{"formula": "TlBa2F7", "sg": "R-3", "xc": "DFT-r2SCAN", "net moment per formula unit [μB]": 0.00}
{"formula": "LuY5Cu6Ge6", "sg": "P31m", "xc": "r2SCAN+rVV10", "net moment [μB/formula unit]": 0.00}